Simulation summary

## AlZnBaI$_7$ in P1
HSE06 results
calculated energy band gap: 4.0 eV

## Ca5Ge3H in I4/mcm
PBE results
calculated energy band gap: 0.0 eV

## α-rhombohedral B, -1% biaxial strain parallel to (0001)
r2SCAN0 results
calculated energy band gap: 2.5 eV
experimental value: unstrained B (phase not stated): band gap = 1.45 eV

## BaBe2As2 in I4/mcm
HSE06 results
calculated energy band gap: 1.5 eV